PdAuAl2 in P4/mmm; r2SCAN; conventional cell volume: 60.22 Å³; number of formula units Z: 1
Eu2Pt6Si in C2/m; r2SCAN; cell volume V: 327.7 Å³; number of formula units Z: 2
Zn5S3Se2 in C2; PBEsol; volume of the conventional unit cell: 408.1 Å³; number of atoms in the cell: 20; volume per atom: 20.40 Å³
YIn2GaN4 in Pm; r2SCAN; unit-cell volume (8 atoms): 120.0 Å³
zinc-blende BeS in F-43m; optB88-vdW; unit cell volume (Z = 4): 115.6 Å³
KYCu2O4 in P4/mmm; r2SCAN; cell volume (8 atoms): 103.9 Å³
K3CdTl12 in Fm-3; r2SCAN+rVV10; unit cell volume (Z = 4): 2032 Å³
IrAl2 in Fm-3m; LDA; cell volume V: 196.7 Å³; number of formula units Z: 4
ScSbS2 in C2/c; HSEsol; volume of the conventional unit cell (16 atoms): 367.6 Å³
La2Ni2I in P-6m2; MACE-MPA-0 (machine-learned potential); unit cell volume (5 atoms): 133.3 Å³
Mo2VRh in P4/mmm; r2SCAN; unit cell volume: 58.17 Å³; number of formula units Z: 1
La3Ag3Au in Imm2; r2SCAN; cell volume (14 atoms): 378.4 Å³
rock-salt lithium chloride; r2SCAN0; volume of the conventional unit cell (8 atoms): 132.1 Å³
Mg3Y3RhSi2 in P-62m; optB86b-vdW; cell volume V (Z = 1): 188.2 Å³
CsCl-type LaCd; PBEsol; conventional cell volume: 57.49 Å³; number of formula units Z: 1
LiYS2 in I41/amd; r2SCANh; unit cell volume (16 atoms): 329.1 Å³; volume per atom: 20.57 Å³